Calculated properties

| crystal | symmetry | functional | remark | result |
|---|---|---|---|---|
| ZnTiO3 | Cmc21 | r²SCAN | signs depend on the cell's orientation | d33 (SHG) -13.6 pm/V; d32 (SHG) -2.49 pm/V; d31 (SHG) -1.28 pm/V |
| As2 Bi1 S4 | P1 | r²SCAN | signs depend on the cell's orientation | d33 (SHG) 104 pm/V; d23 (SHG) -39.0 pm/V; d32 (SHG) 28.7 pm/V; d22 (SHG) 26.2 pm/V; d12 (SHG) -18.6 pm/V; d31 (SHG) 18.5 pm/V |